Simulation summary

Q: What does PBEsol+SOC give for Au4Al3 (space group I4/mmm)?
A: The phonon energy at 50% accumulation of the 77 K electrical resistivity is 4.5 meV.

Q: What does DFT-r2SCAN give for orthorhombic In$_2$Rh$_3$Sc (space group Cmmm, no. 65)?
A: The density of states at the Fermi level is 0.29 per eV per atom.

Task: estimate the GW (G₀W₀@r2SCAN) result for monoclinic C$_6$H$_9$N$_3$S$_2$ (space group P2$_1$, no. 4) (P = 0.5 GPa).
Answer: computed smallest direct gap 3.754 eV

Q: What does DFT-r2SCAN give for monoclinic FNbO$_3$Zn (space group C2/m, no. 12)?
A: The computed smallest valence-to-conduction band separation at the same k-point is 4.24 eV.

Q: What does PBE0 give for the Si$_{Sc}$-Si$_{Sc}$ associate in cubic scandia?
A: The binding energy E$_b$ (energy cost of separating the pair) for (Si$_{Sc}$–Si$_{Sc}$)[+2] from Si$_{Sc}$[+1] + Si$_{Sc}$[+1] is 0.24 eV, the binding energy E$_b$ (energy cost of separating the pair) for (Si$_{Sc}$–Si$_{Sc}$)[0] from Si$_{Sc}$[-1] + Si$_{Sc}$[+1] is 0.58 eV and the binding energy E$_b$ (energy cost of separating the pair) for (Si$_{Sc}$–Si$_{Sc}$)[-2] from Si$_{Sc}$[-1] + Si$_{Sc}$[-1] is 0.54 eV.

Task: estimate the r2SCAN+D3(BJ) result for SbSeS (space group Cm).
Answer: V/N 26.8 Å³/atom

Task: estimate the r2SCAN+SOC result for Rb2RhF5 (space group P4/mmm).
Answer: spin splitting of the valence band 0.00 meV, VB spin-splitting coefficient α 0.00 eV Å, conduction band spin-splitting energy 0.00 meV and spin-splitting coefficient α for conduction electrons 0.00 eV Å

Q: What does optB88-vdW give for KB2BiO6 (space group R-3)?
A: The computed band gap is 1.15 eV.